Simulation summary

ThGaBaN3 [P2_1/m, #11]; r2SCAN; electron effective mass along b 0.27 m_e; me* at 18° from [101] 0.32 m_e; me* at 17° from [10−1] 0.67 m_e